Crystal & Space group & Method & Remark & Result \\
\hline
K2LiAl3F12 & R-3m & DFT-r2SCAN & - & net moment 0.00 μB/formula unit \\
TaGe & P213 & DFT-PBEsol & - & total spin moment 0.00 μB/formula unit \\
copper(II) tantalate & Imm2 & DFT-PBEsol & other calculations of this phase find no net moment & net moment 1.00 μB per formula unit \\
TiNb3O6 & R-3 & r2SCAN+U+rVV10 & - & magnetic moment 0.00 μB per formula unit \\
CoIrPt8 & P4/m & DFT-r2SCAN & another spin order may be lower & magnetic moment 3.90 μB per formula unit \\
Li14MnCuO9 & P3 & DFT-HSE06 & another spin order may be lower & total magnetic moment 6.00 μB per formula unit \\
BaHI & P4/nmm & DFT-r2SCAN & - & net magnetic moment 0.00 μB per formula unit \\
Ti2Sn3 & P4/m & DFT-r2SCAN & - & net moment per formula unit 0.00 μB \\
Re2Pt2SnSb & R3m & PW91 & another spin order may be lower & magnetic moment per formula unit 2.33 μB \\
Fe2MnGeN & I4/mcm & DFT-PBEsol & not the ground state; doubtful & total spin moment 1.08 μB/formula unit \\
ZrScFePd & I4/mmm & DFT-r2SCAN & another spin order may be lower & total spin moment 0.78 μB per formula unit \\
CaCoPdGe2 & I-4m2 & DFT-r2SCAN & other calculations of this phase find no net moment & magnetic moment 1.12 μB/formula unit \\
Nb2Mn3Co & P63/mmc & DFT-r2SCAN & - & net moment per formula unit 0.00 μB \\
Y2Ti(AsF6)4F6 & C2/m & DFT-r2SCAN & - & net moment 0.00 μB per formula unit \\
ScGaO & I4/mmm & DFT-r2SCAN & - & net magnetic moment 0.00 μB per formula unit \\
Gd4RuP3 & Pm-3m & DFT-r2SCAN & the magnetic order is undecided & net moment 27.50 μB per formula unit \\